First-principles data

Calculations on ScNiAs [Pnma] with r2SCAN yield a net moment per formula unit of 0.00 μB.
Calculations on Hf4GaSi [P4/mcc] with r2SCAN yield a net moment per formula unit of 0.00 μB.